Computed values

| Formula | Case | Functional | Remark | Result |
|---|---|---|---|---|
| glassy Al0.4286O0.4286N0.1429 | O_{N}, mean over sites, Fermi level at the valence band's top, against O2 molecules and N2 molecules | r2SCAN meta-GGA | the same calculation in HSE06 failed its lab check in oxides; a learned potential made the glass | formation energy for q = +1 -4.94 eV; formation energy for q = 0 -1.28 eV; formation energy for q = -1 2.06 eV |
| glassy O0.7143Ta0.2857 | La_{Ta}, mean over sites, Fermi level at the valence band's top, against double hcp La and bcc Ta | r2SCAN meta-GGA | the same calculation in HSE06 failed its lab check; a learned potential made the glass | formation energy for q = 0 2.66 eV; formation energy for q = -1 4.14 eV; formation energy for q = -2 4.85 eV |